Calculated properties

formula & symmetry & theory & magnetic moment [μB per atom] \\
\hline
Hf$_{6}$MnRh$_{5}$ & Immm & r2SCAN & 0.00 \\
FePd$_{8}$Au$_{3}$ & P$\bar{1}$ & r2SCAN & 0.43 \\